rhombohedral Co-Sn-Ag-In compound Co₃Sn₂AgIn₂ (space group #160) was studied in PET-OMat-S (machine-learned potential), where its volume of the unit cell (hexagonal axes, 24 atoms) equals 419.1 Å³ and its volume per atom equals 17.46 Å³.